Computed values

| Formula | Space group | Functional | Result |
|---|---|---|---|
| Pt1 Ru1 Tb2 | Fm-3m | r2SCAN | unit cell volume (Z = 4) 324.8 Å³ |
| Al3NP2 | P3m1 | PET-OMat-S (machine-learned potential) | unit-cell volume (6 atoms) 103.1 Å³ |
| B3 AlP | - | MACE-MPA-0 (machine-learned potential) | unit cell volume 165.4 Å³; number of atoms in the cell 8 |
| Al1 Cu1 Se2 | P3m1 | HSE06 | unit cell volume 88.86 Å³; number of formula units Z 1; volume per atom 22.22 Å³ |
| Ne | Fm-3m | r2SCAN+D3(BJ) | cell volume (4 atoms) 69.14 Å³ |
| Ni2CoAl3 | Cmmm | PBEsol | volume of the unit cell (12 atoms) 139.8 Å³ |
| K2 Mg2 O3 | P2_1/c | r2SCAN | cell volume V 209.9 Å³; number of formula units Z 2 |
| TiMo3Al8 | Pm | PET-MAD-S 1.6 (machine-learned potential) | cell volume V (Z = 1) 188.9 Å³ |